| Compound | Symmetry | Theory | Remark | Net moment per formula unit [μB] |
|---|---|---|---|---|
| Co4SiO7 | No. 173 | r²SCAN | another spin order may be lower | 10.00 |